First-principles data

Nb5Cu4Si4 (I4/m) | r2SCAN | unit cell volume: 372.1 Å³ | number of atoms in the cell: 26
jacutingaite (HgPt<sub>2</sub>Se<sub>3</sub>) | r2SCAN+rVV10 | unit cell volume (Z = 2): 251.6 Å³
cubic ScTiFe<sub>4</sub> (F-43m) | PBEsol (remark: doubtful) | unit cell volume: 308.0 Å³ | number of formula units Z: 4 | volume per atom: 12.83 Å³
monoclinic LiCrS<sub>2</sub> (C2/m) | PBEsol | unit cell volume: 119.3 Å³ | number of formula units Z: 2
GeCu2O4 (I-42m) | PBE | unit cell volume: 173.4 Å³ | number of formula units Z: 2 | volume per atom: 12.38 Å³
cubic RuNiCuGa (F-43m) | HISS | unit cell volume (16 atoms): 194.9 Å³ | volume per atom: 12.18 Å³
monoclinic TiCu<sub>2</sub>Al (P2/m) | PBEsol | unit cell volume (4 atoms): 54.85 Å³
orthorhombic LiFeN (Pnma) | r2SCAN | unit cell volume: 134.9 Å³ | number of atoms in the cell: 12 | volume per atom: 11.24 Å³